strontium zirconate (Cmcm, no. 63) by SevenNet-l3i5 (machine-learned potential) -> unit cell volume (40 atoms) 575.4 Å³
C16H8Cl2Cu2N4O2 (P-1) by r2SCAN+rVV10 -> conventional cell volume (34 atoms) 348.5 Å³, volume per atom 10.25 Å³
Sn2Ge2RuP4 (P1, no. 1) by HSE06 -> cell volume V 178.6 Å³, number of formula units Z 1, volume per atom 19.85 Å³
TaHfLuN4 (P2_1/c, no. 14) by r²SCAN -> conventional cell volume 330.7 Å³, number of formula units Z 4, volume per atom 11.81 Å³
GaPd (Pnma, no. 62) by r²SCAN (remark: doubtful: it relaxed to a cell whose proportions differ from the given one's by over 8%) -> unit cell volume 125.3 Å³, number of atoms in the cell 8
RhRbS2 (R-3m, no. 166) by r²SCAN -> unit-cell volume (hexagonal axes) 253.1 Å³, number of atoms in the cell 12
LuV2Al20 (Fd-3m) by r²SCAN -> unit cell volume 2961 Å³, number of formula units Z 8
AlGaSrS4 (P4/nbm, no. 125) by rMS-RPBEl -> cell volume V 348.7 Å³, number of formula units Z 2, volume per atom 24.90 Å³
La2AgAuGe2 (P3m1) by r²SCAN -> unit-cell volume (Z = 1) 143.9 Å³
Zn6La2SiGe (Amm2, no. 38) by PBEsol -> unit cell volume 368.9 Å³, number of atoms in the cell 20
GdIn13Se21 (P3) by r2SCAN+rVV10 -> cell volume 969.2 Å³, number of atoms in the cell 35
Ti2As (I4/mmm, no. 139) by BEEF-vdW -> unit cell volume 192.9 Å³, number of formula units Z 4